{"formula": "TiW4", "sg": "I4/m, #87", "xc": "r2SCAN", "volume of the conventional unit cell (10 atoms) [Å³]": 158.3}
{"formula": "Sc2PbHfO6", "sg": "Pmn2_1, #31", "xc": "MACE-MPA-0 (machine-learned potential)", "volume of the conventional unit cell (20 atoms) [Å³]": 255.0}
{"formula": "WPoOCl6", "sg": "C2", "xc": "r2SCAN+rVV10", "volume of the conventional unit cell (18 atoms) [Å³]": 467.6, "volume per atom [Å³]": 25.98}
{"formula": "ordered Ag2Te0.25Se0.75", "sg": "P1, #1", "xc": "r2SCAN", "volume of the conventional unit cell (12 atoms) [Å³]": 251.1, "volume per atom [Å³]": 20.92}
{"formula": "RhPt2Zn", "sg": "Cmmm, #65", "xc": "HSEsol", "volume of the conventional unit cell (8 atoms) [Å³]": 111.4}
{"formula": "Cs4Au2PSb", "sg": "Amm2, #38", "xc": "PBEsol", "volume of the conventional unit cell [Å³]": 591.5, "number of formula units Z": 2, "volume per atom [Å³]": 36.97}
{"formula": "Ag2InSbSe4", "sg": "Aem2, #39", "xc": "HSE06", "volume of the conventional unit cell [Å³]": 923.7, "number of atoms in the cell": 32, "volume per atom [Å³]": 28.87}
{"formula": "Al2BAs2O8(AsO4)", "sg": "C2, #5", "xc": "r2SCAN", "volume of the conventional unit cell (Z = 2) [Å³]": 445.0, "volume per atom [Å³]": 12.36}